As on Se's site in La4O4TeSe [P-3m1] was studied in the study of a defect in DD-RSH-CAM (on r2SCAN's structures), where its defect acceptor level above the VBM (DD-RSH-CAM) equals 0.29 eV and its depth of the deepest CTL from the closest band edge (DD-RSH-CAM functional) equals 0.29 eV.